First-principles data

- Ag6O8SSi [I41/amd], calculated at 300 K: DFT-r2SCAN third- to second-order force ratio F3/F2 in percent at classical thermal displacements 16, coherence contribution to lattice thermal conductivity in percent 30
- B13C2 [R-3m], calculated at 600 K: DFT-r2SCAN third- to second-order force ratio F3/F2 in percent at classical thermal displacements 20, four-phonon share of heat-carrying phonon scattering in per cent 4, coherence contribution to lattice thermal conductivity in percent 2
- O7Sr2V2 [C2/m], calculated at 300 K: DFT-r2SCAN third- to second-order force ratio F3/F2 in percent at classical thermal displacements 15
- alpha-Hf2O(PO4)2 [C2/m], at 300 K: DFT-r2SCAN third- to second-order force ratio F3/F2 in percent at classical thermal displacements 13, four-phonon share of heat-carrying phonon scattering in per cent 15, coherence contribution to lattice thermal conductivity in percent 5
- UB2O6 [C2/c], at 300 K: r²SCAN+rVV10 third- to second-order force ratio F3/F2 in percent at classical thermal displacements 16
- CuInO8W2 [C2/c], calculated at 300 K: DFT-r2SCAN third- to second-order force ratio F3/F2 in percent at classical thermal displacements 15, four-phonon share of heat-carrying phonon scattering in per cent 13, coherence contribution to lattice thermal conductivity in percent 12
- AlO4Ta [Pnc2], calculated at 300 K: DFT-r2SCAN third- to second-order force ratio F3/F2 in percent at classical thermal displacements 12, four-phonon share of heat-carrying phonon scattering in per cent 3, coherence contribution to lattice thermal conductivity in percent 6
- PdS2 [C2/m], calculated at 300 K: r²SCAN+rVV10 third- to second-order force ratio F3/F2 in percent at classical thermal displacements 19, four-phonon share of heat-carrying phonon scattering in per cent 11, coherence contribution to lattice thermal conductivity in percent 1